When Ga3FeO6 (P21/m) is calculated with r2SCAN+U, the unit-cell volume is 213.0 Å³ and the number of atoms in the cell is 20. We ran r2SCANh on WCaBa2O6 (I4/m) and found that its unit-cell volume (20 atoms) is 295.0 Å³ and its volume per atom is 14.75 Å³. We ran DFT (LDA) on BiInTi6 (Pm-3) and found that its unit-cell volume (8 atoms) is 137.0 Å³. We ran r2SCAN+U on Ta2CrO5N (Cm) and found that its unit-cell volume is 404.6 Å³ and its number of atoms in the cell is 36. When ZnSnWSe5 (P1) is calculated with r2SCAN+rVV10, the unit-cell volume (Z = 8) is 1517 Å³. When IrNiB (Fdd2) is calculated with DFT-PBE, the unit-cell volume is 543.8 Å³ and the number of formula units Z is 16. When Cu2YGeP (I4mm) is calculated with hybrid DFT (HSE06), the unit-cell volume is 160.9 Å³ and the number of atoms in the cell is 10. When Sb5Se2 (I4/mmm) is calculated with r2SCAN+D3(BJ), the unit-cell volume (Z = 2) is 399.5 Å³.